SrTiF6 [No. 166] | r²SCAN | electron density-of-states effective mass 15 m0 | effective conduction band density of states (300 K) 1.5e+21 cm⁻³ | energy offset of the second conduction band from the first 0.00 eV | hole mass 2.9 m0 | hole DOS effective mass 3.6 m0 | effective valence band density of states (300 K) 1.7e+20 cm⁻³